Calculated properties

When conduction electrons in rhombohedral ZnZrO3 (zinc zirconate) [R-3c] is calculated with HSE06+SOC, the maximum PF/τ at 300 K is 3.5 ×10¹⁰ W/(m K² s), the maximum PF/τ at 600 K is 15 ×10¹⁰ W/(m K² s) and the maximum PF/τ at 900 K is 32 ×10¹⁰ W/(m K² s).